First-principles data

compound & symmetry & case & functional & remark & result \\
\hline
cubic ZrIrZnAl & F-43m & - & r2SCAN + spin-orbit coupling & - & r²SCAN bandgap including SOC 0.15 eV \\
trigonal RuIrPd & P3m1 & neutral Pd-site vacancy (site 1 of 2), 54-atom cell, from the pure elements & DFT-PBEsol & - & energy of formation 1.4 eV \\
BaMgTe2 & Pnma & Li on Mg's site & r2SCAN+rVV10 with HSE06 band edges & further charges may be stable & acceptor ionization energy (0/-) 0.42 eV; charge-state transition level (0/-) under the CBM 1.53 eV \\
hexagonal TaB₂ (10-12) on top of hexagonal AuSn (10-11) & - & - & r2SCAN+rVV10 & - & work per unit area to separate the interface into two free surfaces 2.87 J/m^2; shortest film–substrate distance 2.16 angstrom \\
orthorhombic BaLa₂S₄(001) surface & Pnma & S-terminated, with S and Ba beneath, from the bulk band edges & DFT-HSE06 & - & VBM depth below vacuum 6.4 eV \\
tetragonal PaUO₄ & P4/mmm & - & r2SCAN+U & - & volume 14 Å^3/atom \\
rhombohedral Ti₃Ag₃Pt₂ & R-3m & - & LAK & - & computed band gap 0.0 eV \\
B20 RuGe & P213 & - & DFT-r2SCAN & - & electric field gradient Vzz at Ru 11.5 ×10²¹ V/m²; ηQ(Ru) 0.00; absolute value of the nuclear quadrupole coupling constant of ruthenium 127 MHz; frequency of the uppermost Ru NQR line 38.2 MHz; electric field gradient Vzz at Ge -8.74 ×10²¹ V/m²; ηQ(Ge) 0.00 \\
orthorhombic Ba₃Zn₂Sn₇ & Cmmm & - & DFT-r2SCAN & - & volume 30 Å^3/atom \\
orthorhombic MgPb₂S₂Se & Immm & - & DFT-PBEsol & - & formation energy from the elements -0.8 eV per atom \\
rhombohedral YBiMg₂O₆ & R3 & free carriers (electrons) & HSE06 + spin-orbit coupling & - & (PF/τ)_max (300 K) 2.9 ×10¹⁰ W/(m K² s); (PF/τ)_max (600 K) 7.5 ×10¹⁰ W/(m K² s); (PF/τ)_max (900 K) 12 ×10¹⁰ W/(m K² s) \\
orthorhombic PbSi₃ & Fmm2 & - & DFT-r2SCAN & - & volume 26 Å^3/atom \\
tetragonal Nb₂Ru & I4/mmm & - & revTPSS & - & volume 16 Å^3/atom \\
tetragonal CaMg₃SiN₄ & I4₁/a & Mg-site vacancy, site 16f at 0.02 0.09 0.06, in the growth that favours it most & r2SCAN with HSE06 band edges & - & formation energy (charge +4, Fermi level at VBM) 1.65 eV; formation energy (charge +1, Fermi level at VBM) 3.44 eV; formation energy (charge -1, Fermi level at VBM) 4.97 eV \\
L21 Co₂CrGe & - & - & r2SCAN + spin-orbit coupling & - & local orbital moment on Co for spin quantisation along the a axis 0.019 Bohr magnetons; local orbital moment on Cr for spin quantisation along the a axis -0.011 Bohr magnetons \\
orthorhombic Ag₂GeTeS₂ & Imm2 & N on the Te site, in the growth that favours it most & r2SCAN+rVV10 with HSE06 band edges & - & formation energy (charge 0, Fermi level at VBM) 3.19 eV; formation energy (charge -1, Fermi level at VBM) 3.22 eV \\
Mg2In3Bi4 & C2/m & - & r2SCAN+rVV10 & - & ħω_p (intraband, unscreened) 4.56 eV; smallest eigenvalue of the unscreened plasma frequency tensor 2.90 eV; ħω of the lowest plasmon 11.47 eV; −ε1/ε2 at 633 nm 0.37; total solar absorptance of an opaque surface 30 %; visible transmittance T_vis at a film thickness of 10 nm 12 % \\
orthorhombic Na₅SbS₄Br₂ & Amm2 & - & r2SCAN+rVV10 shifted to the HSE06 gap & - & photon energy at which the direct absorption coefficient reaches 1 μm⁻¹ 3.67 eV; computed E_onset − Eg 0.31 eV; photon energy at which the direct absorption coefficient reaches 10 μm⁻¹ 3.88 eV; direct optical absorption coefficient α at λ = 589 nm 0.00 per μm; ideal solar cell efficiency for a 0.5 μm thick absorber with direct absorption only 0.6 % \\
Mn2Co3Al & Cmmm & - & PET-OMat-S (machine-learned potential) & - & volume 11 Å^3/atom \\
trigonal Rb₃NaRu₂O₈ & P-3m1 & - & DFT-r2SCAN & - & elastic constant C11 51.0 GPa; elastic constant C12 18.9 GPa; elastic constant C13 11.6 GPa; elastic constant C33 83.2 GPa; elastic constant C44 12.8 GPa; elastic constant C14 0.7 GPa \\
monoclinic Cs₂Y₆N₂Te₇ & C2/m & - & r2SCAN+rVV10 & - & average Bader volume of Cs 39.5 Å3; average Bader volume of Y 15.9 Å3; average Bader volume of N 17.0 Å3; average Bader volume of Te 49.0 Å3 \\
polar orthorhombic HfO₂ & Pca2₁ & defect pair of interstitial H and a native O interstitial & DFT-HSE06 & - & binding energy Eb for Hᵢ• + Oᵢ× → (Hᵢ–Oᵢ)• (> 0 is attractive) 0.07 eV; binding energy Eb for Hᵢ• + Oᵢ′′ → (Hᵢ–Oᵢ)′ (> 0 is attractive) 0.83 eV; binding energy Eb for Hᵢ′ + Oᵢ′′ → (Hᵢ–Oᵢ)′′′ (> 0 is attractive) 0.38 eV \\
cerussite (PbCO₃) & Pnma & interstitial H, in the growth that favours it most & r2SCAN with HSE06 band edges & - & formation energy with the Fermi level at midgap 0.94 eV \\
rhombohedral YZrP₂(10-10) surface & R-3m & 7.7 Å film & DFT-HSE06 & - & computed band gap 0.0 eV \\